DFT results

* Cu4Au5Ga [#123]: r2SCAN ε″ (interband, 0.5 eV) 85, ε″ (interband, 0.75 eV) 30, ε″ (interband, 1 eV) 13, ε″ (interband, 1.25 eV) 8.7, ε″ (interband, 1.5 eV) 7.0, ε″ (interband, 2 eV) 5.7
* Ni3Cu2Zn4 [#12]: r2SCAN ε″ (interband, 3 eV) 11, ε″ (interband, 5 eV) 6.9
* Cu2ZnAl [#123]: r2SCAN ε″ (interband, 0.5 eV) 27, ε″ (interband, 0.75 eV) 33, ε″ (interband, 1 eV) 11, ε″ (interband, 1.25 eV) 8.7, ε″ (interband, 1.5 eV) 7.6, ε″ (interband, 2 eV) 25
* Ti2Ni2Al [#136]: r2SCAN ε″ (interband, 3 eV) 15, ε″ (interband, 5 eV) 9.0
* Hf4Ir7Si6 [#229]: r2SCAN ε″ (interband, 3 eV) 21, ε″ (interband, 5 eV) 16
* Sc3PdAl3Si2 [#189]: r2SCAN ε″ (interband, 0.5 eV) 34, ε″ (interband, 0.75 eV) 16, ε″ (interband, 1 eV) 23, ε″ (interband, 1.25 eV) 23, ε″ (interband, 1.5 eV) 23, ε″ (interband, 2 eV) 23
* ZrRhCu2 [#139]: r2SCAN ε″ (interband, 0.5 eV) 17, ε″ (interband, 0.75 eV) 13, ε″ (interband, 1 eV) 6.7, ε″ (interband, 1.25 eV) 8.2, ε″ (interband, 1.5 eV) 12, ε″ (interband, 2 eV) 20
* Ca2NiPt3Al4 [P-4m2]: r2SCAN ε″ (interband, 3 eV) 6.0, ε″ (interband, 5 eV) 5.4
* SrPt5Si2 [#71]: r2SCAN ε″ (interband, 0.5 eV) 39, ε″ (interband, 0.75 eV) 37, ε″ (interband, 1 eV) 38, ε″ (interband, 1.25 eV) 29, ε″ (interband, 1.5 eV) 26, ε″ (interband, 2 eV) 18
* Sc6Ni5Al [Cmmm]: r2SCAN ε″ (interband, 3 eV) 13, ε″ (interband, 5 eV) 8.4
* Pd5CuZn4 [#123]: r2SCAN ε″ (interband, 0.5 eV) 32, ε″ (interband, 0.75 eV) 28, ε″ (interband, 1 eV) 21, ε″ (interband, 1.25 eV) 19, ε″ (interband, 1.5 eV) 16, ε″ (interband, 2 eV) 12
* YNi2Si [#194]: r2SCAN ε″ (interband, 3 eV) 7.8, ε″ (interband, 5 eV) 7.1
* Ag2AuIn [#216]: r2SCAN ε″ (interband, 0.5 eV) 53, ε″ (interband, 0.75 eV) 38, ε″ (interband, 1 eV) 11, ε″ (interband, 1.25 eV) 5.0, ε″ (interband, 1.5 eV) 2.7, ε″ (interband, 2 eV) 5.1
* In4SnBi [#51]: r2SCAN ε″ (interband, 0.5 eV) 150, ε″ (interband, 0.75 eV) 106, ε″ (interband, 1 eV) 71, ε″ (interband, 1.25 eV) 50, ε″ (interband, 1.5 eV) 37, ε″ (interband, 2 eV) 26
* Y2MgIn [#225]: r2SCAN ε″ (interband, 3 eV) 13, ε″ (interband, 5 eV) 4.7
* Zr2SbAs [#194]: r2SCAN ε″ (interband, 0.5 eV) 51, ε″ (interband, 0.75 eV) 39, ε″ (interband, 1 eV) 33, ε″ (interband, 1.25 eV) 28, ε″ (interband, 1.5 eV) 21, ε″ (interband, 2 eV) 17
* PaOBr2 [#160]: r2SCAN+rVV10 ε″ (interband, 0.5 eV) 7.8, ε″ (interband, 0.75 eV) 17, ε″ (interband, 1 eV) 6.4, ε″ (interband, 1.25 eV) 0.79, ε″ (interband, 1.5 eV) 0.31, ε″ (interband, 2 eV) 0.02
* LiAu2Zn2 [#12]: r2SCAN ε″ (interband, 0.5 eV) 42, ε″ (interband, 0.75 eV) 45, ε″ (interband, 1 eV) 26, ε″ (interband, 1.25 eV) 26, ε″ (interband, 1.5 eV) 25, ε″ (interband, 2 eV) 13
* La3Ru3Ga [Cmcm]: r2SCAN ε″ (interband, 3 eV) 17, ε″ (interband, 5 eV) 7.3
* Y4Bi2N [#139]: r2SCAN+rVV10 ε″ (interband, 0.5 eV) 46, ε″ (interband, 0.75 eV) 28, ε″ (interband, 1 eV) 18, ε″ (interband, 1.25 eV) 13, ε″ (interband, 1.5 eV) 10, ε″ (interband, 2 eV) 5.4
* LaThNi2 [#11]: r2SCAN ε″ (interband, 0.5 eV) 75, ε″ (interband, 0.75 eV) 49, ε″ (interband, 1 eV) 38, ε″ (interband, 1.25 eV) 29, ε″ (interband, 1.5 eV) 25, ε″ (interband, 2 eV) 22
* ScHfFeRu [#216]: r2SCAN ε″ (interband, 0.5 eV) 28, ε″ (interband, 0.75 eV) 22, ε″ (interband, 1 eV) 25, ε″ (interband, 1.25 eV) 28, ε″ (interband, 1.5 eV) 27, ε″ (interband, 2 eV) 21
* YSn3 [#38]: r2SCAN ε″ (interband, 0.5 eV) 107, ε″ (interband, 0.75 eV) 80, ε″ (interband, 1 eV) 68, ε″ (interband, 1.25 eV) 50, ε″ (interband, 1.5 eV) 37, ε″ (interband, 2 eV) 26
* CaCuAg [P21/c]: r2SCAN ε″ (interband, 0.5 eV) 74, ε″ (interband, 0.75 eV) 51, ε″ (interband, 1 eV) 34, ε″ (interband, 1.25 eV) 23, ε″ (interband, 1.5 eV) 17, ε″ (interband, 2 eV) 10